According to DFT-r2SCAN, Ta2OsB2 in P4/mnc has a color coordinate L* of 77, a CIELAB red-green coordinate a* of -2, a CIE b* of 4 and a CIE 1976 a,b chroma of 4.
At the DFT-r2SCAN level, W2Rh2Pt in C2/c shows an average Bader charge of W of 0.87 e, an average Bader charge of Rh of -0.46 e and an average Bader charge of Pt of -0.83 e.
At the DFT-r2SCAN level, In2Mo15Se19 in R-3c shows a Re(ε) at 633 nm of 15 and an Im(ε) at 633 nm of 8.4.
At the r2SCAN+SOC level, a Si-on-Ge substitution in MgGeP2 in I-42d (site fraction 1/10) shows a calculated largest spacing between adjacent energy levels near the Fermi level of 1.720 eV and a calculated E_LUMO − E_HOMO of 1.720 eV. In the lab, undoped MgGeP2 (sphalerite, F-43m) shows a band gap of 2.0 eV.
At the r2SCAN with HSE06 band edges level, ScAu on SiGe(001) (remark: this method failed its lab check) shows an n-SBH of 0.21 eV and a p-SBH of 0.82 eV.
At the DFT-r2SCAN level, CsClF in I4/mmm shows a minimum optical phonon frequency ω_min at the Γ point (imaginary modes negative) of 33.79 cm⁻¹.
At the PBEsol+DMFT level, LaRuPtSi2 in P4/nmm shows a calculated electronic band gap of 0.00 eV.
At the DFT-r2SCAN level, Rb3PbF7 in Cm shows an electric field gradient V_zz at Pb of 7.40 ×10²¹ V/m² and a (V_xx − V_yy)/V_zz at the Pb site of 0.61.
At the r2SCAN+U level, spinel LiCr2O4 shows a maximum magnetic moment on an individual atom of 2.18 Bohr magnetons, a spontaneous magnetization of 0.84 T, a modulus of the electron spin polarization P(E_F) of 100 % and an E(lowest non-FM order) − E(FM) of 7 meV per magnetic atom.
According to DFT-r2SCAN, Sr3TeO4Br2 in Amm2 has a magnetic moment of 0.00 μB/atom.
At the r2SCAN + SOC level, TlBaScF6 in P312 shows a valence-band spin splitting of 3 meV, a spin-splitting energy ΔE (CB) of 8 meV and a k-linear conduction-band spin-splitting coefficient of 0.11 eV Å.
At the DFT-PBEsol level, MoIr2Zn in P4/mmm shows a minimum optical phonon frequency ω_min at the Γ point (imaginary modes negative) of 108.7 cm⁻¹.